DFT results

According to HSE06, Ti3C2 [R3m, No. 160] has a calculated E_gap of 0.00 eV.

According to r2SCAN, LaNbSi [P4/nmm, No. 129] (no spin) has a calculated E_gap of 0.00 eV.

According to HSE06, Tl2NpPuS4 [P2/m, No. 10] has a calculated E_gap of 1.79 eV.

At the HSE06 level, C20H22MnN12O4 [P-1, No. 2] shows a calculated E_gap of 3.70 eV.